At the PBEsol+D3(BJ) level, tetragonal Rb$_2$HgGeSe$_4$ in I$\bar{4}$2m shows an average volume per atom of 27.0 Å^3/atom.
According to PET-OMAD-S (machine-learned potential), monoclinic RuGe$_2$ in C2/m (at 20 GPa) has an average volume per atom of 13.8 Å^3/atom.
At the optB86b-vdW level, Zr$_2$InC MAX phase shows an average DOS within approximately ±0.2 eV of the Fermi level of 0.291 states/eV per atom.
According to r2SCAN+rVV10, Tl2OsI2Br4 in C2/m, monoclinic has a convex hull distance ΔE$_{hull}$ of 18 meV/atom, a cohesive energy of 2.95 eV atom⁻¹, a ρ$_{calc}$ of 6.86 g/cm³ and a ΔE$_f$ with SOC of -0.462 eV atom⁻¹.
According to MS1, orthorhombic TaS$_2$ in Fmm2 (on the lattice of TaSe2) has an average DOS within approximately ±0.2 eV of the Fermi level of 0.871 states/eV per atom and a Fermi-surface average of v$_F$ of 2.254 10⁵ m/s.
At the r2SCAN+rVV10 level, rhombohedral KNdS$_2$(10$\bar{1}$4) covered by hexagonal SrPd$_5$(10$\bar{1}$0) shows a shortest nearest-neighbor distance across the interface of 2.29 Å and an interfacial dipole of 1.72 eV.
According to PBEsol+DMFT, CrAu3 in Pm-3m (+2% biaxial strain in the (001) plane) has a highest long-lived on-site d-electron moment in the paramagnetic (PM) phase of 4.494 μ_B and a largest instantaneous d-shell magnetic moment of 4.554 μ_B.
According to B1WC, MgCd3SeTe3 in R3m has a theoretical band gap E$_g$ of 1.67 eV.
At the r2SCAN+rVV10 level, monoclinic C$_9$H$_9$Br$_2$CuN$_2$ in C2/m shows a second-order elastic constant C$_{46}$ of -0.2 GPa.
According to r2SCAN meta-GGA, rhombohedral Ba$_3$SrIrO$_6$ in R$\bar{3}$c has a second-order elastic constant C$_{11}$ of 147 GPa, a second-order elastic constant C$_{12}$ of 74.3 GPa, a second-order elastic constant C$_{13}$ of 62.0 GPa, a second-order elastic constant C$_{33}$ of 194 GPa, a second-order elastic constant C$_{44}$ of 48.3 GPa and a second-order elastic constant C$_{14}$ of 2.2 GPa.
According to HSE06 hybrid DFT, monoclinic KSr$_2$MnBr$_8$ in P2/m has a largest unsigned sphere-projected magnetic moment among manganese sites of 3.99 μ_B.
At the r2SCAN meta-GGA level, monoclinic Rh$_2$Ir$_3$Cu in C2/c shows a theoretical band gap with SOC of 0.00 eV.
According to r2SCAN meta-GGA, Sc4SnCSb in Cmcm has a maximum ρλ over the transport axes of 27.0 ×10⁻¹⁶ Ω m².
According to r2SCAN meta-GGA, tetragonal LiFePuO$_6$ in P4$_2$nm has an effective mass of holes in the a–b plane of 16 m_0 and a m$_h$* along c of 16 m_0.
At the r2SCAN meta-GGA level, SrIn2F6 in C2/c (remark: has imaginary modes; without LO-TO splitting) shows an ω$_{max}$(Γ) of 495 1/cm.
At the BEEF-vdW level, La6GdSe8 in #225 ((001)-plane biaxial strain: -3.6%) shows an average DOS within approximately ±0.4 eV of the Fermi level of 0.832 states/eV per atom, an electron spin polarization in an energy window around E$_F$ of -39.02 % and a highest spin moment of any atom of 6.668 μ_B.
At the r2SCAN meta-GGA level, monoclinic Pt$_5$Ge in C2/m shows an absorption cross section per unit volume of a small sphere in water from 400 to 700 nm of 14 μm²/μm³ and an absorption cross section per unit volume of a small sphere in water from 700 to 1350 nm of 3.2 μm²/μm³.
According to r2SCAN meta-GGA, CuBS2 in P21 (at 300 K) has an a-axis lattice thermal conductivity of a single 100 nm grain of 1.3 W m⁻¹ K⁻¹, a phonon thermal conductivity in the b direction inside one 100 nm grain of 1.6 W m⁻¹ K⁻¹ and a κ$_L$ along c in a single 100 nm grain of 1.6 W m⁻¹ K⁻¹.
At the r2SCAN meta-GGA level, CrON in C2/m shows a Weiss constant θ of -44 K.
According to HISS, Zr2TaSe4Te2 in C2/m has a theoretical band gap E$_g$ of 0.00 eV.
According to r2SCAN meta-GGA, delafossite AgAlO2 in R-3m has a Pugh's ratio B/G of 2.77, a longitudinal sound velocity of 6.41 km s⁻¹, a transverse elastic wave velocity v$_t$ of 3.16 km s⁻¹, an average speed of sound of 3.55 km s⁻¹, a θ$_D$ of 475 K and a minimum lattice thermal conductivity of 1.4 W m⁻¹ K⁻¹.
According to DFT-LDA, GaAl3P3Bi in R3m has a formation energy from the elements of -0.32 eV atom⁻¹.
According to SevenNet-l3i5 (machine-learned potential), Ti3MoC3N in Amm2 has a wavenumber of the lowest-lying optical phonon at the Brillouin zone centre (negative if imaginary) of 117.1 1/cm.
At the r2SCAN meta-GGA level, tetragonal BaScNi$_4$P$_4$ in P4/mmm shows a formation energy from the elements of -0.94 eV atom⁻¹.